Simulation summary

tetragonal Y<sub>14</sub>ScZr (P4/mmm) | r²SCAN | energy above hull: 86 meV/atom | cohesive energy: 4.13 eV/atom | states at Fermi level: 1.05 per eV per atom | unenhanced Sommerfeld coefficient: 39.7 mJ/(mol K²) | density: 4.45 g/cm³
triclinic Ag<sub>3</sub>SeS (P-1) | r²SCAN | energy above hull: 50 meV/atom | cohesive energy: 2.89 eV/atom | states at Fermi level: 0.21 per eV per atom | unenhanced Sommerfeld coefficient: 2.45 mJ/(mol K²) | density: 6.65 g/cm³
Ti2Nb5Mo (I4/mmm) | r²SCAN | energy above hull: 48 meV/atom | cohesive energy: 5.88 eV/atom | states at Fermi level: 1.39 per eV per atom | unenhanced Sommerfeld coefficient: 26.16 mJ/(mol K²) | density: 7.80 g/cm³
monoclinic LaRhPdSn<sub>2</sub> (P2<sub>1</sub>/m) | r²SCAN | energy above hull: 0.0 meV/atom | cohesive energy: 4.84 eV/atom | states at Fermi level: 0.56 per eV per atom | unenhanced Sommerfeld coefficient: 6.65 mJ/(mol K²) | density: 8.70 g/cm³ | formation energy with spin-orbit coupling: -0.844 eV/atom
tetragonal La<sub>4</sub>Ni<sub>8</sub>CuAgSb<sub>6</sub> (I-42m) | PBEsol+DMFT | electronic heat capacity coefficient γ: 33.54 mJ/(mol K²)
orthorhombic Y<sub>2</sub>Fe<sub>5</sub>Si<sub>4</sub> (Fmmm) | r²SCAN | energy above hull: 117 meV/atom | cohesive energy: 4.98 eV/atom | states at Fermi level: 0.38 per eV per atom | unenhanced Sommerfeld coefficient: 9.9 mJ/(mol K²) | density: 5.62 g/cm³
monoclinic Y<sub>2</sub>PtGeSi (C2/m) | r²SCAN | energy above hull: 25 meV/atom | cohesive energy: 5.63 eV/atom | states at Fermi level: 0.54 per eV per atom | unenhanced Sommerfeld coefficient: 6.40 mJ/(mol K²) | density: 7.73 g/cm³ | formation energy with spin-orbit coupling: -1.135 eV/atom
orthorhombic CoPd<sub>2</sub>Te<sub>2</sub> (Ibam) | r²SCAN | isochoric heat capacity (50 K): 49.5 J/(mol K) | isochoric heat capacity (100 K): 90.5 J/(mol K) | isochoric heat capacity (200 K): 113.5 J/(mol K) | isochoric heat capacity (298 K): 119.5 J/(mol K) | isochoric heat capacity (600 K): 123.5 J/(mol K) | isochoric heat capacity (1000 K): 124.0 J/(mol K)
Ti2IrSi2 (P4/mbm) | r²SCAN | energy above hull: 0.0 meV/atom | cohesive energy: 6.13 eV/atom | states at Fermi level: 0.53 per eV per atom | unenhanced Sommerfeld coefficient: 6.30 mJ/(mol K²) | density: 7.84 g/cm³ | formation energy with spin-orbit coupling: -0.957 eV/atom
orthorhombic Ag<sub>4</sub>Ir<sub>6</sub>O<sub>19</sub> (Imm2) | r²SCAN | energy above hull: 82 meV/atom | cohesive energy: 4.30 eV/atom | states at Fermi level: 0.52 per eV per atom | unenhanced Sommerfeld coefficient: 35.7 mJ/(mol K²) | density: 7.79 g/cm³ | formation energy with spin-orbit coupling: -0.591 eV/atom
MgLaNi2Sb2 (P-3m1), on the lattice of MgLaNi2As2 | PBEsol+DMFT | electronic heat capacity coefficient γ: 6.864 mJ/(mol K²)
orthorhombic CoRuRh<sub>2</sub> (Pmmm) | r²SCAN | energy above hull: 92 meV/atom | cohesive energy: 5.40 eV/atom | states at Fermi level: 1.01 per eV per atom | unenhanced Sommerfeld coefficient: 9.56 mJ/(mol K²) | density: 11.62 g/cm³
Ni7SnP2 (I4/mmm) | r²SCAN | energy above hull: 6 meV/atom | cohesive energy: 4.67 eV/atom | states at Fermi level: 0.58 per eV per atom | unenhanced Sommerfeld coefficient: 13.7 mJ/(mol K²) | density: 8.17 g/cm³ | formation energy with spin-orbit coupling: -0.404 eV/atom
monoclinic Ba<sub>3</sub>PtO<sub>6</sub> (C2/m) | r²SCAN | energy above hull: 61 meV/atom | cohesive energy: 4.90 eV/atom | states at Fermi level: 0.43 per eV per atom | unenhanced Sommerfeld coefficient: 10.1 mJ/(mol K²) | density: 6.93 g/cm³ | formation energy with spin-orbit coupling: -2.043 eV/atom
Ruddlesden–Popper Sr<sub>3</sub>Ti<sub>2</sub>O<sub>7</sub> | r²SCAN, harmonic, at constant volume | harmonic heat capacity at 298 K by r2SCAN: 244 J/(mol K)
LaYFe2Ge4 (Pm) | r²SCAN | energy above hull: 74 meV/atom | cohesive energy: 4.62 eV/atom | states at Fermi level: 0.39 per eV per atom | unenhanced Sommerfeld coefficient: 7.36 mJ/(mol K²) | density: 6.82 g/cm³
ErPt2Si2 (P4/nmm) | r²SCAN (remark: 4f levels left out) | energy above hull: 0.0 meV/atom | states at Fermi level: 0.43 per eV per atom | unenhanced Sommerfeld coefficient: 5.10 mJ/(mol K²) | density: 12.05 g/cm³ | formation energy with spin-orbit coupling: -1.121 eV/atom
orthorhombic Nb<sub>4</sub>V<sub>2</sub>Si<sub>5</sub> (Ibam) | PBEsol+DMFT at 600 K with a fixed double counting | magnetic ions' share of the states at the poorer edge of the gap by DMFT, taken as 0 if there is no gap or a wide band sets it: 0.00 % | electronic heat capacity coefficient by DMFT: 19.1 mJ/(mol K²)
cubic ZrPd<sub>2</sub>Cd (Fm-3m) | PET-OMAD-S (machine-learned potential) | lowest optical phonon at the zone centre (negative if imaginary): 102.2 cm⁻¹ | mean linear thermal expansion coefficient at 300 K: 12.83 10⁻⁶/K | mean Grüneisen parameter at 300 K: 2.381 | heat capacity at constant pressure at 300 K: 99.28 J/(mol K) | entropy at 298.15 K: 162.16 J/(mol K)
orthorhombic ordered Zr<sub>1.5</sub>Ti<sub>0.5</sub>Sn (Ibam) | r²SCAN | energy above hull: 34 meV/atom | cohesive energy: 5.24 eV/atom | states at Fermi level: 0.58 per eV per atom | unenhanced Sommerfeld coefficient: 4.14 mJ/(mol K²) | density: 7.00 g/cm³ | formation energy with spin-orbit coupling: -0.528 eV/atom
tetragonal Mg<sub>5</sub>Pd<sub>4</sub>Al (P4/mmm) | r²SCAN | energy above hull: 94 meV/atom | cohesive energy: 3.44 eV/atom | states at Fermi level: 0.31 per eV per atom | unenhanced Sommerfeld coefficient: 7.4 mJ/(mol K²) | density: 5.86 g/cm³
rhombohedral MnCo (R-3m) | r²SCAN | energy above hull: 267 meV/atom | cohesive energy: 3.90 eV/atom | states at Fermi level: 0.77 per eV per atom | unenhanced Sommerfeld coefficient: 3.62 mJ/(mol K²) | density: 7.47 g/cm³
rhombohedral Rh<sub>2</sub>Cu<sub>3</sub> (R-3m), in the Au<sub>2</sub>Cu<sub>3</sub> lattice | PBEsol+DMFT | electronic heat capacity coefficient γ: 33.255 mJ/(mol K²)
orthorhombic Y<sub>5</sub>ScPt<sub>3</sub>Pd<sub>3</sub> (Imm2) | PBEsol+DMFT | electronic heat capacity coefficient γ: 17.27 mJ/(mol K²)